- Zr2SnSb3 [P-4m2, no. 115]: r²SCAN imaginary part of the dielectric constant due to interband transitions at 0.5 eV 26, imaginary part of the dielectric constant due to interband transitions at 0.75 eV 22, imaginary part of the dielectric constant due to interband transitions at 1 eV 21, imaginary part of the dielectric constant due to interband transitions at 1.25 eV 15, imaginary part of the dielectric constant due to interband transitions at 1.5 eV 16, imaginary part of the dielectric constant due to interband transitions at 2 eV 22